Simulation summary

CaCo2Si2 (I4/mmm, #139)
functional: r2SCAN+rVV10
unit cell volume (10 atoms): 146.5 Å³